DFT results

[PET-MAD-S 1.6 (machine-learned potential)] WMoReSe9 (#156): cell volume = 370.1 Å³, number of atoms in the cell = 12
[r2SCAN+U] BaMn2(PO4)2 (I41/acd): volume of the conventional unit cell = 1273 Å³, number of atoms in the cell = 104
[r2SCAN meta-GGA] Sn4Ir3 (#166): unit cell volume (hexagonal axes, 21 atoms) = 427.0 Å³, volume per atom = 20.33 Å³
[r2SCAN meta-GGA] Al2Ni3Ba (#191): unit-cell volume (Z = 1) = 99.60 Å³